r2SCAN predicts that a (211)-oriented surface of HoTl (space group Pm3̄m, cubic) has a specific surface energy of 0.9 J m⁻². r2SCAN+rVV10 gives a (1̄11)-oriented surface of Ca₃₅N₁₂PtTe₁₈ (space group P1, triclinic) (remark: may be polar) a specific surface energy of 0.9 J m⁻². r2SCAN predicts that a (112)-oriented surface of BInNdPd₄Rh₂ (space group P4mm, tetragonal) has a specific surface energy of 1.6 J m⁻². r2SCAN+rVV10 gives a (010)-oriented surface of As₂SSc₃ (space group Immm, orthorhombic) a specific surface energy of 0.9 J m⁻². r2SCAN+U predicts that a (110)-oriented surface of monoclinic double perovskite NiO₆Sr₂Te (outermost layer a half-occupied layer of Ni, subsurface O) has a specific surface energy of 1.2 J m⁻². r2SCAN gives a (112)-oriented surface of Al₂CoCu (space group Cmme, orthorhombic) (treated as non-magnetic) a specific surface energy of 2.0 J m⁻². r2SCAN predicts that a (101̄1)-oriented surface of beta-CNb₂ (outermost layer Nb, subsurface Nb and C) has a specific surface energy of 2.8 J m⁻². vdW-DF3-opt1 predicts that a (110)-oriented surface of Pt₄RhV₅ (space group P4/mmm, tetragonal) (slab thickness = 7.6 Å) (remark: doubtful: it includes the strain energy of another functional's geometry) has a specific surface energy of 3.0 J m⁻². r2SCAN+rVV10 gives a (101)-oriented surface of NaOSbSr₂ (space group P4/mmm, tetragonal) (remark: may be polar) a specific surface energy of 1.4 J m⁻². r2SCAN gives a (001)-oriented surface of Co₃Ga₂Zn (space group P4/mmm, tetragonal) (outermost layer a half-occupied layer of Zn, subsurface Co) a specific surface energy of 2.1 J m⁻². r2SCAN+rVV10 predicts that a (201̄)-oriented surface of CrS₆Ti₂ (space group C2/m, monoclinic) (outermost layer 3 S, subsurface CrTi₂) has a specific surface energy of 0.2 J m⁻². HSE06 predicts that the (10-10) surface of Ag2Cr2TiSe6 (space group P-31m) (16.3 Å film) (remark: doubtful: it includes the strain energy of another functional's geometry) has a specific surface energy of 0.6 J m⁻².